Formula	Symmetry	Functional	F_vib(50 K) [meV/atom]	F_vib(100 K) [meV/atom]	F_vib(200 K) [meV/atom]	F_vib(298 K) [meV/atom]	F_vib(600 K) [meV/atom]	F_vib(1000 K) [meV/atom]
NaP2	C2/m	r2SCAN meta-GGA	42	39	24	-2	-120	-335